First-principles data

Within r2SCAN+rVV10, K3LaBi2Se6 [C2/m] is found to have a net magnetic moment of 0.00 μB per formula unit.

Within GGA-PBEsol, Sc2FeIr [P4/mmm] (remark: another spin order may be lower) is found to have a net magnetic moment of 0.53 μB per formula unit.

TiGa2Ge [I4/mmm] was studied in r²SCAN, where its net magnetic moment equals 0.00 μB per formula unit.

Within LDA, V2Pd5Pt [I4/mmm] (remark: not the ground state) is found to have a net magnetic moment of 2.35 μB per formula unit.

Within r²SCAN, thallium gallium telluride [Pnma] is found to have a net magnetic moment of 0.00 μB per formula unit.

Cu2ZnSiTeS3 [P1] was studied in r²SCAN, where its net magnetic moment equals 0.00 μB per formula unit.

Sr5Ni2O4Cl6 [I4/mmm] was studied in r²SCAN, where its net magnetic moment equals 0.00 μB per formula unit.

Within r²SCAN, Sr2PdAl2 [Immm] is found to have a net magnetic moment of 0.00 μB per formula unit.

Within r²SCAN, LiGaF4 [P21/c] is found to have a net magnetic moment of 0.00 μB per formula unit.

MgPt2O6 [P-31m] was studied in r²SCAN, where its net magnetic moment equals 2.00 μB per formula unit.

Within r2SCAN+rVV10, K2Pt [P63/mmc] is found to have a net magnetic moment of 0.00 μB per formula unit.

Within r²SCAN, Ca3Y2Si3O12 [Ia-3d] is found to have a net magnetic moment of 0.00 μB per formula unit.

Within r²SCAN, Nb2AsP [Pmn21] is found to have a net magnetic moment of 0.00 μB per formula unit.

Within r²SCAN, La3CoN5 [I4/mcm] is found to have a net magnetic moment of 1.00 μB per formula unit.

Within r2SCAN+D4, Sb2Te3 [P-3m1] is found to have a net magnetic moment of 0.00 μB per formula unit.

Within r2SCAN+rVV10, CuRhSe2 [P-3m1] is found to have a net magnetic moment of 0.00 μB per formula unit.

Zn2TeI3 [P21/c] was studied in r2SCAN+D4, where its net magnetic moment equals 0.00 μB per formula unit.

Within WC, MnFe2Ni4Ga [Amm2] (remark: another spin order may be lower) is found to have a net magnetic moment of 9.72 μB per formula unit.

Within SCAN, FePtNi [P3m1] (remark: another spin order may be lower) is found to have a net magnetic moment of 4.00 μB per formula unit.

Sr16Co7PdMo8O48 [P1] was studied in r2SCAN+U (remark: the magnetic order is undecided), where its net magnetic moment equals 1.00 μB per formula unit.

Fr3SnBr5 [Pnma] was studied in r2SCAN+rVV10, where its net magnetic moment equals 0.00 μB per formula unit.

CrNiSn [F-43m] was studied in WC (remark: not the ground state), where its net magnetic moment equals 2.16 μB per formula unit.

Within GGA-PBEsol, Fe2Si3 [P-3m1] is found to have a net magnetic moment of 0.00 μB per formula unit.

Within r²SCAN, Nb5Re2Os [I4/mmm] is found to have a net magnetic moment of 0.00 μB per formula unit.